DFT results

zinc-blende gallium arsenide, Na hopping between interstitial positions, q = +1; RPA+ on HSE06's orbitals; migration barrier (in all three dimensions) 1.01 eV